Computed values

r2SCAN run on Ta2Pt3S8 in Pbam, at 300 K finished: cubic force at classical thermal amplitudes (% of harmonic) = 15, four-phonon share of heat-carrying phonon scattering in per cent = 5, percentage contribution of tunneling to thermal conductivity = 1
r²SCAN+U run on Mn2TiO6 in P-31m, trigonal, at 600 K finished: cubic force at classical thermal amplitudes (% of harmonic) = 18, four-phonon share of heat-carrying phonon scattering in per cent = 10, percentage contribution of tunneling to thermal conductivity = 8
r²SCAN+rVV10 run on ScInTe3 in Cmc2_1, orthorhombic, at 300 K finished: cubic force at classical thermal amplitudes (% of harmonic) = 21, four-phonon share of heat-carrying phonon scattering in per cent = 12, percentage contribution of tunneling to thermal conductivity = 2
r²SCAN+rVV10 run on MgZnTe2 in R3m, at 300 K finished: cubic force at classical thermal amplitudes (% of harmonic) = 22, four-phonon share of heat-carrying phonon scattering in per cent = 18, percentage contribution of tunneling to thermal conductivity = 1
r2SCAN run on Al2(SeO3)3 in P63/m, at 600 K finished: cubic force at classical thermal amplitudes (% of harmonic) = 20, four-phonon share of heat-carrying phonon scattering in per cent = 18, percentage contribution of tunneling to thermal conductivity = 18
r²SCAN+rVV10 run on Pd2GeO6 in C2/m, at 600 K finished: cubic force at classical thermal amplitudes (% of harmonic) = 17, four-phonon share of heat-carrying phonon scattering in per cent = 7, percentage contribution of tunneling to thermal conductivity = 2
r2SCAN run on ZnPdGaO4 in C2/m, monoclinic, at 600 K finished: cubic force at classical thermal amplitudes (% of harmonic) = 24, four-phonon share of heat-carrying phonon scattering in per cent = 8, percentage contribution of tunneling to thermal conductivity = 17
r2SCAN run on SrSc2Si3O10 in P21/m, at 300 K finished: cubic force at classical thermal amplitudes (% of harmonic) = 14, four-phonon share of heat-carrying phonon scattering in per cent = 7, percentage contribution of tunneling to thermal conductivity = 9
r2SCAN run on Gd2Zn(SO4)2(TeO3)2 in P-1, at 300 K finished: cubic force at classical thermal amplitudes (% of harmonic) = 13
r2SCAN run on MnSc2S4 in C2/m, monoclinic, at 600 K finished: cubic force at classical thermal amplitudes (% of harmonic) = 26, four-phonon share of heat-carrying phonon scattering in per cent = 15, percentage contribution of tunneling to thermal conductivity = 18
r²SCAN+rVV10 run on Rb6MgS4 in P6_3mc, hexagonal, at 300 K finished: cubic force at classical thermal amplitudes (% of harmonic) = 25, four-phonon share of heat-carrying phonon scattering in per cent = 9, percentage contribution of tunneling to thermal conductivity = 13
r2SCAN run on Zn2AlCr3Se8 in R-3m, at 300 K finished: cubic force at classical thermal amplitudes (% of harmonic) = 17, four-phonon share of heat-carrying phonon scattering in per cent = 5, percentage contribution of tunneling to thermal conductivity = 2